Crystal & Space group & Theory & Remark & Result \\
\hline
hexagonal BaAl$_{2}$Ga$_{2}$O$_{7}$ (barium aluminum gallium oxide) & P6$_{3}$/m, No. 176 & PET-OMAD-S (machine-learned potential) & - & cell volume V (24 atoms) 294.1 Å³ \\
trigonal Ge$_{5}$Si$_{7}$ & P3m1, No. 156 & r2SCAN & - & cell volume V (Z = 1) 253.6 Å³ \\
LaYAuPd & F-43m & SCAN & - & cell volume V (Z = 4) 378.7 Å³; volume per atom 23.67 Å³ \\
hexagonal ScBeSi (scandium beryllium silicide) & P$\bar{6}$m2, No. 187 & r2SCAN & - & cell volume V (3 atoms) 45.30 Å³ \\
trigonal indium selenide bromide (InSeBr) & P3m1, No. 156 & PET-OMat-S+D3(BJ) (machine-learned potential) & - & cell volume V 84.14 Å³; number of atoms in the cell 3 \\
trigonal Na$_{2}$IrBr$_{6}$ (sodium iridium bromide) & P$\bar{3}$1m, No. 162 & r2SCAN+rVV10 & - & cell volume V 257.2 Å³; number of atoms in the cell 9; volume per atom 28.58 Å³ \\
NaCu3S2 & C2/m & PBEsol & - & cell volume V (24 atoms) 381.4 Å³ \\
Sr2AlTaO6 & P4/mmm & PBEsol & - & cell volume V (10 atoms) 120.1 Å³ \\
monoclinic FeCoB$_{2}$ (iron cobalt boride) & P2$_{1}$/m, No. 11 & PET-OMat-S (machine-learned potential) & - & cell volume V 62.77 Å³; number of formula units Z 2 \\
tetragonal Ca$_{2}$Cu$_{4}$AlGe$_{3}$ (calcium copper aluminum germanide) & P$\bar{4}$m2, No. 115 & r2SCAN & - & cell volume V 171.0 Å³; number of formula units Z 1; volume per atom 17.10 Å³ \\
monoclinic Zn$_{2}$SSe & Cm, No. 8 & Stillinger-Weber (force field) & - & cell volume V 343.1 Å³; number of atoms in the cell 16 \\
SrLa2O4 & Pnma & r2SCAN & - & cell volume V (28 atoms) 466.5 Å³ \\
cubic lead bromide (PbBr$_{2}$) & Fm$\bar{3}$m, No. 225 & r2SCAN+rVV10 & - & cell volume V 391.6 Å³; number of formula units Z 4; volume per atom 32.63 Å³ \\
hexagonal intermetallic VMnFe$_{4}$ & P$\bar{6}$m2, No. 187 & SevenNet-l3i5 (machine-learned potential) & - & cell volume V 138.7 Å³; number of formula units Z 2 \\
monoclinic lanthanum tritelluride (LaTe$_{3}$) & P2$_{1}$/m, No. 11 & r2SCAN+D4 & - & cell volume V (Z = 2) 289.8 Å³; volume per atom 36.23 Å³ \\
monoclinic Rb$_{3}$NpPu$_{2}$Te$_{6}$ (rubidium neptunium plutonium telluride) & C2/m, No. 12 & r2SCAN+rVV10 & - & cell volume V 927.6 Å³; number of formula units Z 2; volume per atom 38.65 Å³ \\
tetragonal Ga$_{5}$P$_{4}$As & I$\bar{4}$, No. 82 & PBEsol & - & cell volume V (20 atoms) 411.6 Å³; volume per atom 20.58 Å³ \\
orthorhombic In$_{3}$SbSe$_{2}$ & Fmmm, No. 69 & PET-OMAD-S (machine-learned potential) & - & cell volume V (24 atoms) 610.3 Å³ \\
body-centered cubic gold & - & PBE & - & cell volume V (2 atoms) 35.91 Å³ \\
V2C & P-3m1 & r2SCAN+rVV10 & - & cell volume V (3 atoms) 32.07 Å³ \\
NaRhF6 & R-3 & r2SCAN & doubtful: two programs disagree under PBEsol & cell volume V (hexagonal axes) 337.0 Å³; number of formula units Z 3 \\
monoclinic CsKGe$_{2}$F$_{6}$ & Pm, No. 6 & r2SCAN & - & cell volume V 202.8 Å³; number of formula units Z 1; volume per atom 20.28 Å³ \\
hexagonal Sc$_{4}$SnC$_{2}$Se & P$\bar{6}$m2, No. 187 & r2SCAN & - & cell volume V (8 atoms) 139.1 Å³ \\
ZrMnGe & Pnma & r2SCAN & - & cell volume V 205.2 Å³; number of formula units Z 4; volume per atom 17.10 Å³ \\
Li2ScTiRh4 & R-3m & PBE & - & cell volume V (hexagonal axes) 343.2 Å³; number of atoms in the cell 24 \\
V12AlSn3 & Pmmm & r2SCAN & - & cell volume V 235.8 Å³; number of atoms in the cell 16; volume per atom 14.73 Å³ \\
tetragonal CaMn$_{3}$Ge (calcium manganese germanide) & P4/nmm, No. 129 & r2SCAN & - & cell volume V 189.7 Å³; number of formula units Z 2; volume per atom 18.97 Å³ \\
tetragonal SrNiAlGe$_{2}$ (strontium nickel aluminum germanide) & I4mm, No. 107 & r2SCAN+rVV10 & - & cell volume V (Z = 2) 189.1 Å³ \\
tetragonal VReAs (vanadium rhenium arsenide) & P4/nmm, No. 129 & optPBE-vdW & - & cell volume V 97.14 Å³; number of atoms in the cell 6 \\
orthorhombic intermetallic Pd$_{3}$Ga$_{2}$Al$_{8}$ & Cmmm, No. 65 & r2SCAN & - & cell volume V (26 atoms) 435.5 Å³ \\
tetragonal intermetallic MnCu$_{4}$ & I4/m, No. 87 & r2SCAN & - & cell volume V 120.4 Å³; number of atoms in the cell 10; volume per atom 12.04 Å³ \\
tetragonal intermetallic TiMnAu & P4/nmm, No. 129 & r2SCAN & - & cell volume V 97.08 Å³; number of atoms in the cell 6 \\